Computed values

| Crystal | Symmetry | Theory | Result | measured |
|---|---|---|---|---|
| Al1 C2 Hf4 S1 | No. 187 | PBEsol with spin–orbit coupling | resistivity at 300 K (a) 18 μΩ cm; resistivity at 300 K (c) 35 μΩ cm | - |
| C2 Ta1 Ti1 | No. 166 | r2SCAN | resistivity at 300 K (a) 16 μΩ cm; resistivity at 300 K (c) 15 μΩ cm | - |
| Al2 Ba1 Si2 | No. 139 | r2SCAN | resistivity at 300 K (a) 32 μΩ cm; resistivity at 300 K (c) 40 μΩ cm | - |
| Nd1 Rh1 Si2 | No. 63 | r2SCAN | resistivity at 300 K (a) 28 μΩ cm; resistivity at 300 K (b) 90 μΩ cm; resistivity at 300 K (c) 21 μΩ cm | - |
| Hf1 N3 Ti2 | No. 71 | PBEsol with spin–orbit coupling | resistivity at 300 K (a) 18 μΩ cm; resistivity at 300 K (b) 17 μΩ cm; resistivity at 300 K (c) 20 μΩ cm | - |
| Al1 Ca1 Ir2 Ta1 | No. 119 | r2SCAN | resistivity at 300 K (a) 47 μΩ cm; resistivity at 300 K (c) 38 μΩ cm | - |
| YNi2Si2 | I4/mmm | r2SCAN | resistivity at 300 K (a) 21 μΩ cm; resistivity at 300 K (c) 12 μΩ cm | - |
| V2CP MAX phase | P63/mmc | r2SCAN | resistivity at 300 K (a) 22 μΩ cm; resistivity at 300 K (c) 15 μΩ cm | - |
| Rh2VGe | I4/mmm | PBEsol | resistivity at 300 K (a) 79 μΩ cm; resistivity at 300 K (c) 26 μΩ cm | - |
| Al4 Au3 Ga1 La2 | No. 115 | r2SCAN | resistivity at 300 K (a) 16 μΩ cm; resistivity at 300 K (c) 41 μΩ cm | - |
| TaGe2 | P6222 | PBEsol with spin–orbit coupling | resistivity at 300 K (a) 41 μΩ cm; resistivity at 300 K (c) 38 μΩ cm | resistivity 35 μΩ cm (CrSi2 type, 298 K) |
| Pd5HgAs | P4/mmm | r2SCAN | resistivity at 300 K (a) 9.1 μΩ cm; resistivity at 300 K (c) 9.6 μΩ cm | - |
| Pd4 Se1 | No. 114 | r2SCAN | resistivity at 300 K (a) 48 μΩ cm; resistivity at 300 K (c) 70 μΩ cm | - |
| As2 Ni2 Sm1 | No. 129 | r2SCAN | resistivity at 300 K (a) 27 μΩ cm; resistivity at 300 K (c) 36 μΩ cm | - |
| Ba1 In2 Sn1 Zn1 | No. 107 | PBEsol with spin–orbit coupling | resistivity at 300 K (a) 25 μΩ cm; resistivity at 300 K (c) 56 μΩ cm | - |